DFT results

- Mn12Si5 (space group R32): PET-OMat-S (machine-learned potential) volume of the unit cell (hexagonal axes) 594.5 Å³, number of atoms in the cell 51
- LiBeSb (space group P63mc): HSE06 unit cell volume 99.96 Å³, number of atoms in the cell 6, volume per atom 16.66 Å³